Calculated properties

monoclinic Ti₃Ni₂Rh (#10)
functional: r2SCAN meta-GGA
average Ti Bader charge: 1.35 e
average Ni Bader charge: -1.25 e
average Rh Bader charge: -1.55 e

MnSiO3 (C2/c)
functional: r2SCAN+U+rVV10
elongation ratio of the Wulff shape: 1.22
flatness of the minimum-surface-energy crystal shape: 1.22
area fraction of the dominant facet family in the Wulff shape: 52 %
weighted surface energy of the Wulff shape: 1.14 J/m2
energy of formation for a particle 5 nanometres in size: -2.582 eV/atom
sphericity of the Wulff shape: 0.88

tetragonal NbRu
functional: r2SCAN meta-GGA
maximum local magnetic moment: 0.37 Bohr magnetons
net magnetization: 0.15 T
absolute spin polarisation at the Fermi level: 34 %
magnetic energy difference ΔE = E_other − EFM (lowest-energy other order): 6 meV per magnetic atom

beta-Ga₂Se₃(010) surface, Se termination above GaSe, from the bulk band edges
functional: r2SCAN meta-GGA
surface ionization potential (IP): 5.64 eV